Simulation summary

With r2SCAN, we obtain for Ag2HgOCl2 [Cmc21] an EFG V_zz (Ag) of -8.64 ×10²¹ V/m², an asymmetry parameter of the electric field gradient at Ag of 0.31, an EFG V_zz (O) of -12.6 ×10²¹ V/m², an asymmetry parameter of the electric field gradient at O of 0.32, an absolute value of the nuclear quadrupole coupling constant of oxygen of 7.78 MHz and a highest NQR transition frequency for O of 2.29 MHz.